Li2ScMnSe4 [P2/m, #10] | DFT (PBEsol) | unit-cell volume: 152.3 Å³ | number of formula units Z: 1 | volume per atom: 19.04 Å³
Rb3K3BaHfNb6O21 [R3] | r2SCAN meta-GGA | unit-cell volume (hexagonal axes, 105 atoms): 1412 Å³